Computed values

Compound; Symmetry; Method; Remark; Result
rhombohedral zirconium titanium platinum silicide ZrTiPt2Si2; R3m, #160; DFT-r2SCAN; -; cell volume (hexagonal axes, 18 atoms) 322.7 Å³
Cs2NaGa3F12; R-3m; DFT-r2SCAN; -; "cell volume (hexagonal axes) 846.7 Å³; number of formula units Z 3"
monoclinic tungsten molybdenum oxide WMoO6; P2_1/c, #14; DFT-HSE06; -; "cell volume 446.4 Å³; number of formula units Z 4"
rhombohedral zirconium tungsten carbide Zr2W2C3; R-3m, #166; PET-OMat-S (machine-learned potential); -; cell volume (hexagonal axes, Z = 3) 269.8 Å³
tetragonal Zr2RhAu intermetallic; P4/mmm, #123; PET-MAD-S 1.6 (machine-learned potential); doubtful: it relaxed to a cell whose proportions differ from the given one's by over 8%; "cell volume (Z = 1) 75.59 Å³; volume per atom 18.90 Å³"
tetragonal In3P2As; I-4m2, #119; GFN1-xTB (tight binding); -; cell volume (12 atoms) 324.6 Å³
tetragonal strontium lead bromide SrPbBr4; P4/mmm, #123; PET-OMAD-S (machine-learned potential); -; cell volume (Z = 1) 193.2 Å³
orthorhombic magnesium boride MgB4; Pnma, #62; DFT-PBEsol; -; "cell volume (Z = 4) 176.7 Å³; volume per atom 8.835 Å³"
tetragonal hafnium oxide HfO2; P4_2/nmc, #137; PBEsol+SOC; -; "cell volume 65.68 Å³; number of atoms in the cell 6"
trigonal scandium vanadium telluride ScVTe2; P-3m1, #164; r²SCAN+rVV10; -; "cell volume 95.96 Å³; number of atoms in the cell 4"
Sc2GaN3; Immm; MACE-MPA-0 (machine-learned potential); -; cell volume (12 atoms) 130.3 Å³
triclinic indium aluminum gallium oxide In2Al5GaO12; P1, #1; DFT-PBE; -; "cell volume 221.9 Å³; number of atoms in the cell 20"
orthorhombic barium aluminum silicide Ba3Al2Si2; Immm, #71; DFT (LDA); -; cell volume (14 atoms) 410.7 Å³
monoclinic HfZr2GeO8; C2/m, #12; DFT-PBEsol; -; "cell volume 283.2 Å³; number of formula units Z 2"
tetragonal Ba5As2OSe; P4/mmm, #123; DFT-PBEsol; -; cell volume (9 atoms) 300.6 Å³
monoclinic magnesium chromium chloride MgCrCl4; C2/c, #15; r²SCAN+U+rVV10; -; "cell volume 535.0 Å³; number of atoms in the cell 24; volume per atom 22.29 Å³"